Simulation summary

1. monoclinic TiSi₂O₆ (space group C2): SevenNet-0 (machine-learned potential) conventional cell volume 285.4 Å³, number of atoms in the cell 18